Simulation summary

formula; space group; system; theory; remark; result
Rb₃K₂IrO₆; C2/m; -; DFT (r2SCAN); -; "volume magnetization μ0M 0.11 T; spin polarization of the density of states at the Fermi level 100 %"
CuMgInTe₃; Cm; In on the Mg site (In_Mg), under the most favorable growth conditions for the defect; r2SCAN+rVV10 with HSE06 band edges; -; "defect formation energy at the valence band maximum (q = +1) -0.58 eV; defect formation energy at the valence band maximum (q = 0) 0.82 eV; defect formation energy at the valence band maximum (q = -1) 2.50 eV"
K₂Sn₂S₅; C2/c; -; HSE06, corrected for spin-orbit coupling; -; E_form -0.83 eV atom⁻¹
NaMg₂AlS₄; I-42m; -; vdW-DF3-opt2; -; min. optical phonon freq. at Γ (imag. as negative) 107.8 cm-1
CuPtF₆; Cc; at a temperature of 600 K; DFT (r2SCAN); -; "lattice contribution to the thermal conductivity along a within one grain of size 100 nm 1.5 W/m·K; intragrain lattice thermal conductivity along b for a grain size of 100 nm 1.5 W/m·K; κL ∥ c (within one 100 nm grain) 1.6 W/m·K"
LaCoRuO₆; P312; -; r2SCAN+U; -; "principal EFG component Vzz at the La site -5.65 ×10²¹ V/m²; ηQ(La) 0.00; magnitude of the La quadrupole coupling constant 28.1 MHz; highest nuclear quadrupole resonance frequency of lanthanum 6.03 MHz; principal EFG component Vzz at the Co site 0.10 ×10²¹ V/m²; ηQ(Co) 0.00"
γ-gallium selenide; R3m; -; rev-vdW-DF2; -; net magnetization 0.00 μ_B/atom
LaPdPtSi; P4/nmm; -; DFT (r2SCAN); -; ⟨ε2^inter⟩ (800–2500 nm) 18
VCuZn₆; Amm2; -; DFT (r2SCAN); -; "average atomic basin volume of vanadium from Bader analysis 11.9 Å^3; average atomic basin volume of copper from Bader analysis 13.6 Å^3; average atomic basin volume of zinc from Bader analysis 14.1 Å^3"
Cs₄RbK₃Cl₈; R-3m; -; r2SCAN+rVV10; -; "E_above_hull 31 meV atom⁻¹; cohesive energy 3.36 eV atom⁻¹; theoretical density 2.92 g/cc"
Hf2ZrInC; P4/mmm; -; DFT (r2SCAN); -; "Hf 5d partial density of states at the Fermi level per eV per Hf atom 0.66; Zr 4d partial density of states at the Fermi level per eV per Zr atom 0.80; In 5s partial density of states at the Fermi level per eV per In atom 0.001; In 5p partial density of states at the Fermi level per eV per In atom 0.034; C 2p partial density of states at the Fermi level per eV per C atom 0.051"
BaAgAuSe₂; Cmme; hole transport; r2SCAN + SOC; The undoped crystal's own electrons and holes change the coefficient by 10 μV/K or more up to 10¹⁸ per cm³ at 900 K, and the second set's often at heavier doping and lower temperature too. Those values hang on the gap, and on giving electrons and holes the same relaxation time. r2SCAN usually makes a gap too narrow. HSE06 gives these bands a gap of 1.26 eV; "maximum power factor divided by relaxation time at 300 K 3.6 ×10¹⁰ W/(m K² s); maximum power factor divided by relaxation time at 600 K 9.7 ×10¹⁰ W/(m K² s); maximum power factor divided by relaxation time at 900 K 18 ×10¹⁰ W/(m K² s)"